At the r²SCAN+rVV10 level, La2Te2S (space group #36) (at a temperature of 300 K) shows a lattice thermal conductivity within one 100 nm grain (a) of 1.7 W/(m K), a lattice thermal conductivity within one 100 nm grain (b) of 0.92 W/(m K) and a lattice thermal conductivity within one 100 nm grain (c) of 1.3 W/(m K).
At the r²SCAN+rVV10 level, Ba2ZnAs2 (space group #36) (at a temperature of 300 K) shows a lattice thermal conductivity within one 100 nm grain (a) of 2.1 W/(m K), a lattice thermal conductivity within one 100 nm grain (b) of 0.65 W/(m K) and a lattice thermal conductivity within one 100 nm grain (c) of 0.85 W/(m K).